DFT results

Q: What does r²SCAN give for PtNiGe2 [#26]?
A: The states at Fermi level with spin-orbit coupling is 0.27 per eV per atom.

Q: What does r²SCAN give for Sn5GaMn6Sc [#187]?
A: The states at Fermi level with spin-orbit coupling is 0.61 per eV per atom.